Simulation summary

[rigid-ion Morse (force field)] MgSiO3 (magnesium metasilicate) [Pnma]: cell volume V = 173.7 Å³, number of atoms in the cell = 20
[rev-vdW-DF2] LaZnGe [P63/mmc]: cell volume V (Z = 2) = 140.6 Å³
[MACE-MPA-0 (machine-learned potential)] TiNb3Co8 [P-4m2]: cell volume V (12 atoms) = 152.5 Å³
[MACE-MPA-0 (machine-learned potential)] Sc2Hf2N3 [C2/m]: cell volume V (14 atoms) = 185.9 Å³, volume per atom = 13.28 Å³
[PBE] Co2PtPdNi8 [Pm]: cell volume V (12 atoms) = 141.1 Å³
[PBEsol] Ni2Cu2InSn [I4mm]: cell volume V (12 atoms) = 173.0 Å³
[r2SCAN+rVV10] Ag2ZnSn [P4/mmm]: cell volume V = 74.04 Å³, number of formula units Z = 1
[PBE] Cr8Fe3Ge3Si2 [Pm-3m]: cell volume V = 197.8 Å³, number of formula units Z = 1, volume per atom = 12.36 Å³
[PET-OMAD-S (machine-learned potential)] Hf3BN2 [Immm]: cell volume V = 145.6 Å³, number of formula units Z = 2
[rMS-RPBEl] AsTe2 [P-3m1]: cell volume V (Z = 1) = 82.32 Å³, volume per atom = 27.44 Å³
[HSE06] Pb2SnSTe2 [P3m1]: cell volume V = 186.8 Å³, number of formula units Z = 1, volume per atom = 31.14 Å³
[SCAN] CsCl-type cesium iodide: cell volume V (Z = 1) = 97.40 Å³
[PBEsol] Hf2ZrGeO8 [I-42m]: cell volume V = 256.9 Å³, number of formula units Z = 2
[PBEsol] IrCo2CuGa4 [R-3m]: cell volume V (hexagonal axes) = 299.2 Å³, number of formula units Z = 3, volume per atom = 12.47 Å³
[MS-PBEl] rocksalt tin selenide: cell volume V = 218.6 Å³, number of atoms in the cell = 8, volume per atom = 27.32 Å³
[r2SCAN] Ba2CaRuFe2O9 [P-3m1]: cell volume V = 183.0 Å³, number of atoms in the cell = 15, volume per atom = 12.20 Å³
[EAM (force field)] Pt2Cu3 [R-3m]: cell volume V (hexagonal axes) = 196.9 Å³, number of formula units Z = 3, volume per atom = 13.12 Å³
[PET-MAD-S 1.6+D3(BJ) (machine-learned potential)] double perovskite Cs2NaLuBr6: cell volume V (40 atoms) = 1374 Å³, volume per atom = 34.36 Å³
[r2SCAN] In2C3N6 [C2/m]: cell volume V (Z = 2) = 255.4 Å³, volume per atom = 11.61 Å³
[r2SCAN] CaPbTi2O6 [Pmc21]: cell volume V (Z = 2) = 237.4 Å³, volume per atom = 11.87 Å³
[PET-OMat-S (machine-learned potential)] YSc2AlN4 [Pmmm]: cell volume V (8 atoms) = 93.22 Å³
[PET-OMat-S (machine-learned potential)] BaPtWO6 [P312]: cell volume V = 144.3 Å³, number of formula units Z = 1
[MACE-MPA-0 (machine-learned potential)] Ti5MoAl2C4 [P-3m1]: cell volume V = 152.4 Å³, number of atoms in the cell = 12, volume per atom = 12.70 Å³
[r2SCAN+rVV10] BaZn(SeO3)2 [P21/c]: cell volume V (Z = 4) = 634.4 Å³, volume per atom = 15.86 Å³